Computed values

Compound, Space group, Method, Remark, Result
CsKCaH₄, "I4mm, #107", r²SCAN, -, conventional cell volume 303.0 Å³; number of atoms in the cell 14; volume per atom 21.64 Å³
Hf₂O₃, "C2/m, #12", GGA-PBEsol, -, conventional cell volume (20 atoms) 252.4 Å³
ZnCdAs₂P₂, "P1, #1", r²SCAN, -, volume of the unit cell 131.0 Å³; number of atoms in the cell 6
Pb₂TiHfO₆, "P4/mmm, #123", DFT-LDA, -, cell volume (10 atoms) 126.9 Å³
ThRhIn, "P6̄2m, #189", GGA-PBEsol, -, unit cell volume (Z = 3) 197.3 Å³
Nb₃Co₃Ni₅, "Cm, #8", GGA-PBE, -, cell volume V (Z = 2) 275.4 Å³
BaSeBr, "Immm, #71", PET-OMAD-S (machine-learned potential), -, conventional cell volume 423.5 Å³; number of atoms in the cell 12
Ta₄VB₄, "Immm, #71", GGA-PBE, -, conventional cell volume 209.7 Å³; number of atoms in the cell 18
Ta₄CN₃, "Pm, #6", rVV10, -, unit-cell volume 98.45 Å³; number of atoms in the cell 8
AgIn, "P2₁/m, #11", HSE, -, unit-cell volume 84.98 Å³; number of formula units Z 2
Ga₅AlP₆, "C222, #21", r²SCAN, -, unit-cell volume (Z = 2) 487.4 Å³
Fe₄CoNi, "Pm, #6", EAM (force field), -, volume of the unit cell 69.27 Å³; number of formula units Z 1
YFe₂Ge₂, "I4/mmm, #139", PET-OMat-S (machine-learned potential), -, unit cell volume 161.6 Å³; number of formula units Z 2
LiSc2TaO6, P21/c, MACE-MPA-0 (machine-learned potential), -, unit cell volume (Z = 2) 228.3 Å³
In₂GaAlO₆, "R3, #146", PBE+D3(BJ), -, unit-cell volume (hexagonal axes) 334.2 Å³; number of atoms in the cell 30
B2 FeCo, -, r²SCAN, -, unit-cell volume (2 atoms) 22.80 Å³
Ba₂SrTi₃O₉, "Cmmm, #65", r²SCAN, -, volume of the conventional unit cell (30 atoms) 374.1 Å³
ZrTe₂, "R3̄m, #166", SCAN+rVV10, -, unit cell volume (hexagonal axes) 289.1 Å³; number of atoms in the cell 9; volume per atom 32.12 Å³
Sc₂InGa₂N₅, "R3m, #160", r²SCAN, -, conventional cell volume (hexagonal axes) 326.6 Å³; number of formula units Z 3
Mg₃TiO₅, "Cmcm, #63", r²SCAN, -, unit-cell volume 1486 Å³; number of atoms in the cell 144
MgZn₂N₂, "P3̄m1, #164", r²SCAN, -, cell volume V (Z = 1) 54.30 Å³; volume per atom 10.86 Å³
CaTaO2N, P21/c, r²SCAN, -, cell volume (Z = 4) 244.0 Å³
GaPO₄, "I4̄, #82", PET-OMat-S (machine-learned potential), -, cell volume (12 atoms) 187.7 Å³; volume per atom 15.64 Å³
CsRbCl₂, "P4/mmm, #123", r²SCAN, -, unit-cell volume (4 atoms) 158.4 Å³
SnSi3O8, C2, GGA-PBE, -, volume of the conventional unit cell 390.8 Å³; number of formula units Z 2
PbCaFeNbO₆, "F4̄3m, #216", GGA-PBE, not the ground state, volume of the conventional unit cell 511.0 Å³; number of formula units Z 4
LuF₃, "P3̄c1, #165", GGA-PBEsol, -, unit cell volume (24 atoms) 251.5 Å³
Ti₂Mo₅, "I4/mmm, #139", HSE12s, -, cell volume 215.7 Å³; number of atoms in the cell 14; volume per atom 15.41 Å³
LiCo₂Ni₅, "Fmm2, #42", r²SCAN, -, volume of the conventional unit cell 338.6 Å³; number of atoms in the cell 32
V₃Si₄Ge₂, "C2, #5", GGA-PBEsol, -, volume of the conventional unit cell 236.2 Å³; number of formula units Z 2
AsGa2AlN4, Pm, GGA-PBEsol, -, conventional cell volume (8 atoms) 94.39 Å³; volume per atom 11.80 Å³
KNaZn₂P₂, "Pmma, #51", rev-vdW-DF2, -, volume of the unit cell 267.7 Å³; number of formula units Z 2; volume per atom 22.31 Å³